First-principles data

Ti4CoBi2 in I4/mcm / r²SCAN / rms displacement of Ti along c at 298 K 0.084 Å / root-mean-square displacement of titanium perpendicular to the c axis at 298 K 0.081 Å / rms displacement of Co along c at 298 K 0.071 Å / root-mean-square displacement of cobalt perpendicular to the c axis at 298 K 0.100 Å / rms displacement of Bi along c at 298 K 0.087 Å / root-mean-square displacement of bismuth perpendicular to the c axis at 298 K 0.081 Å
CN3SO2F3 in P2_1/c / r2SCAN+rVV10 / carbon electric field gradient (Vzz) -2.91 ×10²¹ V/m² / ηQ(C) 0.02 / sulfur electric field gradient (Vzz) 5.46 ×10²¹ V/m² / ηQ(S) 0.59 / magnitude of e²qQ/h at the S site 9.15 MHz / maximum sulfur nuclear quadrupole resonance (NQR) frequency 4.83 MHz
Pt4WMo in C2/m, -1.6% (100) biaxial strain / MGGAC / DOS near EF (about ±0.2 eV) 0.534 states/eV per atom
Pd2CuGa6 in P-3m1 / r²SCAN / ρλ figure of merit along the worst transport axis 14.4 ×10⁻¹⁶ Ω m²
FrTlI2 in R-3m / r2SCAN+rVV10 / distance to the convex hull 53 meV per atom / density 5.65 g/cm^3 / heat of formation with spin-orbit effects included -1.132 eV atom⁻¹
In2AuAg5 in Pbam / r²SCAN / imaginary part of the dielectric constant due to interband transitions at 0.5 eV 66 / imaginary part of the dielectric constant due to interband transitions at 0.75 eV 27 / imaginary part of the dielectric constant due to interband transitions at 1 eV 21 / imaginary part of the dielectric constant due to interband transitions at 1.25 eV 18 / imaginary part of the dielectric constant due to interband transitions at 1.5 eV 18 / imaginary part of the dielectric constant due to interband transitions at 2 eV 8.2
Y5Te4Se in I4/m, (3 1 0) surface plane / r2SCAN+rVV10 / surface energy 0.65 J/m^2
Sr2O(CN2) in R-3m, Sr vacancy / r2SCAN with HSE06 band edges / (-1/-2) defect level above the top of the valence band 1.68 eV / (-1/-2) defect level below the bottom of the conduction band 3.23 eV